DFT results

GW (G₀W₀@HSE06) predicts that monoclinic PbTl2HgCl4 (C2/m, no. 12) has a calculated E_gap of 3.33 eV. DFT-HSE06 predicts that trigonal Np2H2SeS (P-3m1, no. 164) has a calculated E_gap of 1.36 eV. TM predicts that the (001) face of monoclinic GaNbO4 (gallium orthoniobate) (P2/c, no. 13) (12.4 Å thick) has a calculated E_gap of 2.85 eV. HISS predicts that hexagonal Pt3W (P63/mmc, no. 194) has a calculated E_gap of 0.00 eV. r²SCANh predicts that orthorhombic SbNO (I212121, no. 24) (under uniaxial strain of -1.5% in the [001] direction) has a calculated E_gap of 2.39 eV. DFT-HSE06 gives tetragonal RbCs2F3 (I4/mmm, no. 139) a calculated E_gap of 7.22 eV. DFT-HSE06 gives trigonal Sr3Se2S (P-3m1, no. 164) a calculated E_gap of 3.11 eV. DFT-r2SCAN predicts that orthorhombic LaCaGe3 (Cmcm, no. 63) has a calculated E_gap of 0.00 eV. DFT-r2SCAN gives trigonal BaPtAs2O8 (P-3, no. 147) a calculated E_gap of 2.87 eV. DFT-r2SCAN gives orthorhombic Hf2K2Se5 (Cmc21, no. 36) a calculated E_gap of 1.64 eV. DFT-HSE06 predicts that rhombohedral Lu2CI2 (R-3m, no. 166) has a calculated E_gap of 1.08 eV. DFT-HSE06 gives trigonal Nb3Br7Cl (P3m1, no. 156) a calculated E_gap of 1.18 eV. r²SCANh gives LiSb3O4Cl2 (Amm2) a calculated E_gap of 2.96 eV. DFT-HSE06 gives KPbIrH6 (P3m1) a calculated E_gap of 2.75 eV. DD-PBE0 predicts that rhombohedral SnMgBr6 (R-3, no. 148) has a calculated E_gap of 2.63 eV. DFT-HSE06 gives a (100)-oriented monoclinic CdSbP surface (C2, no. 5) (8.8 Å thick) a calculated E_gap of 1.20 eV. HISS gives Cu4Zn2SiGeS8 (Pm) a calculated E_gap of 2.80 eV. DFT-HSE06 predicts that NaCo5S8 (C2/m) has a calculated E_gap of 1.13 eV. DFT-HSE06 gives triclinic C11H10ClNO2S (P-1, no. 2) a calculated E_gap of 4.65 eV. GW (G₀W₀@r²SCAN) gives monoclinic SnKFI2 (P21/m, no. 11) (+3% (001) biaxial strain, out-of-plane dimension fixed) a calculated E_gap of 4.05 eV. DFT-HSE06 predicts that trigonal La3PS2 (P-3m1, no. 164) has a calculated E_gap of 0.00 eV. DFT-HSE06 gives orthorhombic RuSr2KO5 (Immm, no. 71) a calculated E_gap of 2.68 eV. HSE06+D3 gives S (C2/c) a calculated E_gap of 3.23 eV. When S (orthorhombic, Fddd) is measured, the band gap is 2.6 eV. DFT-HSE06 gives LiVMoO6 (Cm) a calculated E_gap of 4.16 eV.